Q: What does AM05 give for MgCd$_{4}$O$_{5}$ in R3m, rhombohedral?
A: The conventional cell volume (hexagonal axes) is 465.7 Å³ and the number of formula units Z is 3.

Q: What does DFT (r2SCAN) give for Pd$_{2}$Ag$_{3}$Zn in P4/mmm, tetragonal?
A: The conventional cell volume is 94.62 Å³ and the number of atoms in the cell is 6.

Q: What does vdW-DF2 give for SnGe$_{3}$Pb$_{6}$ in I$\bar{4}$m2, tetragonal?
A: The conventional cell volume is 821.4 Å³ and the number of formula units Z is 2.

Q: What does DFT (PBEsol) give for CdPt4Zn3 in I4/mmm?
A: The conventional cell volume (16 atoms) is 235.2 Å³ and the volume per atom is 14.70 Å³.

Q: What does r²SCAN+D4 give for LiNb$_{3}$I$_{8}$ in P3m1, trigonal?
A: The conventional cell volume is 385.2 Å³, the number of atoms in the cell is 12 and the volume per atom is 32.10 Å³.

Q: What does DFT (PBEsol) give for magnesium telluride (MgTe) in P6$_{3}$mc, hexagonal?
A: The conventional cell volume (8 atoms) is 266.6 Å³.

Q: What does optPBE-vdW give for Ta$_{2}$NbTe$_{4}$ in Pm, monoclinic?
A: The conventional cell volume is 372.9 Å³ and the number of atoms in the cell is 14.

Task: estimate the DFT (r2SCAN) result for LuAgO$_{2}$ in P6$_{3}$/mmc, hexagonal.
Answer: conventional cell volume (8 atoms) 124.8 Å³ and volume per atom 15.60 Å³

Task: estimate the DFT (r2SCAN) result for ZrSn$_{2}$O$_{6}$ in Pmn2$_{1}$, orthorhombic.
Answer: conventional cell volume 222.5 Å³ and number of atoms in the cell 18

Task: estimate the DFT (PBEsol) result for Au$_{2}$Cu$_{7}$Sn$_{3}$ in P3m1, trigonal.
Answer: conventional cell volume (12 atoms) 190.6 Å³

Q: What does PET-OMAD-S (machine-learned potential) give for Na$_{2}$AgSn in F$\bar{4}$3m, cubic?
A: The conventional cell volume (Z = 4) is 344.7 Å³ and the volume per atom is 21.54 Å³.

Task: estimate the DFT (r2SCAN) result for CdZr3S in Cmcm.
Answer: conventional cell volume (Z = 4) 419.8 Å³

Task: estimate the DFT (PBEsol) result for AuCl in P63mc.
Answer: conventional cell volume 86.25 Å³, number of atoms in the cell 4 and volume per atom 21.56 Å³

Q: What does DFT (r2SCAN) give for SbO(PO$_{4}$) in C2/c, monoclinic?
A: The conventional cell volume (28 atoms) is 348.9 Å³ and the volume per atom is 12.46 Å³.

Q: What does DFT (r2SCAN) give for Ga$_{7}$C in P1, triclinic?
A: The conventional cell volume is 1479 Å³ and the number of formula units Z is 10.

Q: What does PET-OMAD-S (machine-learned potential) give for InB4Sb5 in Imm2?
A: The conventional cell volume (Z = 2) is 406.3 Å³ and the volume per atom is 20.31 Å³.